Computed values

Crystal & Space group & Case & Functional & Remark & Result & measured \\
\hline
monoclinic BiMnO3 & No. 15 & - & r²SCAN+U & - & me* 1.20 m_0 & - \\
Hf2PtS6 & No. 164 & - & optB88-vdW & - & lowest optical phonon frequency at Γ (imaginary shown as negative) 21.90 cm^-1 & - \\
YGa & No. 63 & - & HSE06 hybrid DFT & - & lowest optical phonon frequency at Γ (imaginary shown as negative) 96.77 cm^-1 & - \\
YRe4Si2 & P42/mnm & - & r2SCAN meta-GGA & - & plasma energy ħω_p 3.71 eV; root-mean-square Fermi velocity 4.22 ×10⁵ m/s; ρ0λ product 15.9 ×10⁻¹⁶ Ω m²; lowest plasma frequency ωp 3.10 eV; ωp,max 4.71 eV; figure of merit ρλ along the optimal transport axis 10.6 ×10⁻¹⁶ Ω m² & - \\
Cs2TeI4Br2 & No. 139 & - & r²SCAN+rVV10 & - & E_above_hull 8 meV/atom; cohesive energy 2.47 eV atom⁻¹; density ρ 4.71 g/cc; ΔEf with SOC -1.035 eV atom⁻¹ & - \\
RbCuI2Cl6 & No. 2 & - & r²SCAN+rVV10 & - & mean atoms-in-molecules (AIM) basin volume for Rb 28.3 Å3; mean atoms-in-molecules (AIM) basin volume for Cu 10.9 Å3; mean atoms-in-molecules (AIM) basin volume for I 39.6 Å3; mean atoms-in-molecules (AIM) basin volume for Cl 30.8 Å3 & - \\
Rb6Be8O11 & P-1 & - & HSE06 hybrid DFT & - & calculated minimum vertical gap between the valence and conduction bands 4.47 eV; calculated Eg (with SOC) 4.41 eV & - \\
ScInSnI6 & No. 149 & - & r²SCAN+rVV10 & - & 3d orbital population per Sc atom (occupied states) 1.6; 5s orbital population per In atom (occupied states) 1.9; normalized first moment of the occupied In 5s projected density of states about the VBM -2.93 eV; 5p orbital population per In atom (occupied states) 1.0; 5s orbital population per Sn atom (occupied states) 2.0; normalized first moment of the occupied Sn 5s projected density of states about the VBM -5.58 eV & - \\
amorphous Sb48Te35Se17 & - & - & r²SCAN+rVV10 & a learned potential made the glass & density ρ 5.743 g/cc; Young's modulus 21.589 GPa; mean coordination number 2.640; avg. bond length 2.837 Å; E_form -0.035 eV atom⁻¹ & - \\
Zn5TeSe4 & I-4 & (120) surface & r²SCAN+rVV10 & - & surface formation energy 0.5 J/m² & - \\
LaAgSb & I41md & - & DFT (PBEsol) & - & ΔEf -0.7 eV atom⁻¹ & - \\
KLaTi2O6 & C2/m & +2% uniaxial strain along [010] & r2SCAN meta-GGA & - & lowest optical phonon frequency at Γ (imaginary shown as negative) 24.83 cm^-1; average electronic part of the relative permittivity 3.478; polarization-averaged long-wavelength refractive index 1.865 & - \\
interface between Ag (111) and β-YF3-type YF3 (001) & - & - & r²SCAN+rVV10 & this method failed a lab check: a work of adhesion's change between two substrates & interfacial work of separation 0.520 J/m²; metal–substrate work of adhesion Wa (not exceeding 2σ_metal) 0.524 J/m²; contact angle (CA) 125 degrees & - \\
chalcopyrite In0.5Ga0.5Sb & - & - & HSE06 + spin-orbit coupling & - & number density of carriers of each sign without doping at 300 K 4.6e+14 cm⁻³; number density of carriers of each sign without doping at 600 K 6.8e+16 cm⁻³; number density of carriers of each sign without doping at 900 K 5.7e+17 cm⁻³ & - \\
Ca6Au5Ge & No. 65 & - & r2SCAN meta-GGA & - & maximum ρλ over the transport axes 17.8 ×10⁻¹⁶ Ω m² & - \\
1L MoSe2/ZrTe2 & - & - & r²SCAN+rVV10 & - & unrelaxed interfacial cleavage energy 0.268 J/m²; interfacial spacing 3.571 Å; contact work function 5.041 eV; vacuum level (VL) shift due to the added sheet -0.062 eV & - \\
ScRu4Sn3 & No. 139 & - & r2SCAN meta-GGA & - & 400–700 nm absorption cross section per volume of a sphere in water in the small-particle limit 11 μm²/μm³; 700–1350 nm absorption cross section per volume of a sphere in water in the small-particle limit 4.5 μm²/μm³ & - \\
TlMnNbTe3 & P21/m & - & r²SCAN+rVV10 & - & Tl 6s partial density of states at the Fermi level per eV per Tl atom 0.021; Tl 6p partial density of states at the Fermi level per eV per Tl atom 0.043; Mn 3d partial density of states at the Fermi level per eV per Mn atom 0.19; Nb 4d partial density of states at the Fermi level per eV per Nb atom 0.50; Te 5s partial density of states at the Fermi level per eV per Te atom 0.002; Te 5p partial density of states at the Fermi level per eV per Te atom 0.16 & - \\
KHTeOF4 & No. 4 & free holes & r²SCAN + spin-orbit coupling & The holes are so heavy that they may hop rather than move in bands, which the calculation assumes & maximum power factor divided by relaxation time at 300 K 13 ×10¹⁰ W/(m K² s); maximum power factor divided by relaxation time at 600 K 15 ×10¹⁰ W/(m K² s); maximum power factor divided by relaxation time at 900 K 14 ×10¹⁰ W/(m K² s) & - \\
cubic perovskite CsMgF3 & - & - & r2SCAN meta-GGA & - & elastic stiffness C11 112 GPa; elastic stiffness C12 53.3 GPa; elastic stiffness C44 55.0 GPa & - \\
Cu2GeS3 & P31m & - & HSE06 hybrid DFT & doubtful: it includes the strain energy of another functional's geometry & ΔEf -0.3 eV atom⁻¹ & Cu2GeS3 (Cc): formation enthalpy -226 kJ/mol, or -0.39 eV/atom (298 K, EMF) \\
N2SeS2O2 & No. 15 & - & SCAN+rVV10 & - & calculated band gap 1.7 eV & - \\
SrCu2(BO3)2 & No. 140 & (001) surface plane, terminated by a half-occupied layer of Sr over Cu2B2O6 & r2SCAN meta-GGA & - & atom-projected moment m of the Cu atoms closest to the surface 0.65 μB & - \\
CrPt5 & No. 123 & +1% (001) biaxial strain, out-of-plane dimension fixed & WC & doubtful & largest on-site spin moment 0.529 μB & - \\
R-3m Bi2Te3 (0001) with a P42/mnm RuO2 (100) overlayer & - & - & r²SCAN+rVV10 & this method failed a lab check: work of separation & interfacial work of separation 0.28 J/m² & - \\
YCuW2O8 & No. 2 & N_O center, atomic position 2i: 0.46, 0.3, 0.52 & HSE06 hybrid DFT & further charges may be stable & (0/-) CTL above the VBM 0.54 eV; (0/-) CTL below the CBM 1.82 eV & - \\
Mn2RuAuSb2 & No. 115 & - & PBEsol+DMFT & - & largest paramagnetic-state d-shell local moment at long times 3.770 μB; instantaneous d-shell moment (maximum over sites) 3.886 μB & - \\
Cs3Sr2UTe6 & No. 12 & evaluated at temperature T = 300 K & r²SCAN+rVV10 & - & wavenumber below which vibrational modes carry 50% of the heat current 27 cm^-1; wavenumber below which vibrational modes carry 90% of the heat current 68 cm^-1 & - \\
CaTiGeO5 & No. 15 & conduction-band electrons & HSE06 + spin-orbit coupling & - & Seebeck coefficient α for a doping density of 1e+18/cm³ at 300 K -516 uV/K; Seebeck coefficient α for a doping density of 1e+19/cm³ at 300 K -320 uV/K; Seebeck coefficient α for a doping density of 1e+20/cm³ at 300 K -147 uV/K; Seebeck coefficient α for a doping density of 1e+21/cm³ at 300 K -66 uV/K & - \\
La2Pd9Al16 & No. 71 & - & r2SCAN meta-GGA & - & perceptual lightness L* 78; color coordinate a* 2; CIELAB yellow-blue coordinate b* 4; metric chroma C*ab 4 & - \\
LiAg2TaSe4 & No. 82 & under uniaxial strain of -4.5% in the [100] direction, other dimensions fixed & HSE06 hybrid DFT & - & calculated minimum direct energy gap 2.495 eV; total energy per atom referenced to zero strain 8.439 meV/atom; axial stress under uniaxial loading (tensile positive) -2.371 GPa & - \\
CuIn3As2S2 & No. 115 & - & DFT (PBEsol) & - & incompressibility 65 GPa & - \\